We ran MACE-MPA-0 (machine-learned potential) on MgTi2O4 (Cmcm) and found that its highest Γ-point phonon frequency of the simulation cell is 568.0 cm-1.
We ran r²SCAN+rVV10 shifted to the HSE06 gap on As1 Bi1 Ca2 Cs2 (P4mm, tetragonal) and found that its ordinary refractive index at 589 nm is 3.08 and its real part of the refractive index for E ∥ c at 589 nm is 3.10.
We ran r2SCAN on Ag6 In1 (R-3, rhombohedral) and found that its mean imaginary dielectric constant ε₂ due to interband transitions at wavelengths of 800 to 2500 nm is 28.
When Sr2Pt6AlB (R-3m) is calculated with r2SCAN, the mean Bader charge on strontium atoms is 1.42 e, the mean Bader charge on platinum atoms is -0.86 e, the mean Bader charge on aluminum atoms is 2.00 e and the mean Bader charge on boron atoms is 0.29 e.
When Hg substituting for In in InFeB2O6 (R-3) (1 in 7) is calculated with r²SCAN+rVV10 (remark: not the ground state), the substitutional energy is 5.01 eV.
When B1 Ti2 (I4/mcm, tetragonal) (plane: (0 0 1), along: 1 0 0) is calculated with r2SCAN, the ideal shear strength on the (001) plane along the a axis is 14.9 GPa and the shear strain at peak stress is 18 %.
We ran r²SCAN with HSE06 band edges on Al at the Si position in La5 Li5 N12 Si4 (P-4b2, tetragonal) (remark: further charges may be stable) and found that its ZPL (e⁻ capture at q = 0) is 2.80 eV, its lattice reorganization energy λ (e⁻ capture, initial q = 0) is 0.58 eV, its average phonon energy for electron capture in charge state 0 is 60 meV, its lower bound on the Huang–Rhys factor S for electron capture in charge state 0 is 9.6, its classical activation energy for non-radiative electron capture by a centre of charge 0 is 2.14 eV and its PL peak position for radiative electron capture by the 0 charge state is 2.22 eV.
When a defect pair of W at the Hf position and Zr at the Hf position in monoclinic HfO2 is calculated with PBE0, the E(2+/+) - E_VBM is 3.17 eV, the E(+/0) - E_VBM is 3.85 eV and the E(0/-) - E_VBM is 5.61 eV.
We ran r2SCAN on O3 Pb1 Rb2 (Cmc21, orthorhombic) and found that its hull distance is 0.0 meV atom⁻¹, its cohesive energy is 3.49 eV per atom, its volumetric mass density is 5.78 g/cm3 and its E_form (SOC) is -1.314 eV per atom. In the lab, O3 Pb1 Rb2 (Pnma) shows a density of 5.84 g/cm³ (single crystal, X-ray density, X-ray diffraction).
When Au3 Zn2 (I4/mmm, tetragonal) is calculated with r2SCAN, the frequency of the lowest Γ-point optical mode (negative values denote imaginary frequencies) is 48.68 cm-1.
When Y4SnSe2S (Imma) is calculated with r²SCAN+rVV10, the mean imaginary dielectric constant ε₂ due to interband transitions at wavelengths of 800 to 2500 nm is 13.
We ran HSE06 on C13H17ClN4O4 (P21, monoclinic) and found that its theoretical electronic band gap is 4.38 eV.
We ran r²SCAN+rVV10 with HSE06 band edges on Ba4Sb2O(101) on top of Y2SiO5(11-1) and found that its hole barrier from the film into the substrate is 3.95 eV and its electron barrier from the substrate into the film is -1.66 eV.
We ran r²SCAN+rVV10 on HgCdTe2(001) [zincblende (100)]/Ba2PbO4(001) and found that its ideal work of separation is 0.42 J/m², its closest atomic contact across the interface is 2.17 Å and its interface dipole is 1.38 eV.
We ran r²SCAN+SOC on L21 Co2NbSn and found that its orbital moment μ_L of Co for spins parallel to the a axis is 0.046 Bohr magnetons and its orbital moment μ_L of Nb for spins parallel to the a axis is -0.011 Bohr magnetons.
When Ir1 Sb1 Se1 (Pmn21, orthorhombic) is calculated with r2SCAN, the direction-averaged hole mass m_h (harmonic mean) is 0.366 m₀.
We ran r²SCAN+rVV10 on K3 Se6 Th2 Tl1 (C2/m, monoclinic) and found that its hull distance is 36 meV atom⁻¹, its cohesive energy is 4.50 eV per atom, its volumetric mass density is 5.46 g/cm3 and its E_form (SOC) is -1.657 eV per atom.
When C1 O2 (P42/mnm, tetragonal) is calculated with MS2 (remark: doubtful), the direction-averaged hole mass m_h (harmonic mean) is 3.083 m₀.
When wurtzite InP (P63mc) (+1.5% uniaxial strain along [1-100], other dimensions held) is calculated with MACE-MPA-0 (machine-learned potential), the strain energy per atom is 1.938 meV atom⁻¹ and the tension-positive uniaxial stress is 1.536 GPa.
When Au1 O6 Sr1 Te1 (C2, monoclinic) is calculated with r²SCAN shifted to the HSE06 gap, the theoretical absorption onset energy minus bandgap is 0.09 eV, the energy at which direct absorption first reaches 10 per micrometre is 2.09 eV and the theoretical maximum power conversion efficiency of a 0.5 μm thick solar cell from direct absorption is 11.6 %.
When MgAgAu2 (I4/mmm) is calculated with PBEsol+SOC, the energy below which phonons contribute half of the electrical resistivity at 77 K is 8.4 meV.
When the (10-12) face of Ba1 Ca2 Te3 (P-3m1, trigonal) (terminated by Te over BaCa2Te) is calculated with r²SCAN+rVV10, the surface energy is 0.42 J/m².
We ran r2SCAN on MnFe2Co3Sn6 (P2/m) and found that its DOS at the Fermi level is 0.40 per eV per atom.
When Al4 Ba3 O9 (P-1, triclinic) is calculated with r2SCAN (remark: without LO-TO splitting), the ω_max(Γ) is 869 cm-1.